ScFeZn4 [F-43m, No. 216] / hybrid DFT (HSE06) / largest spin moment on one atom 2.728 μB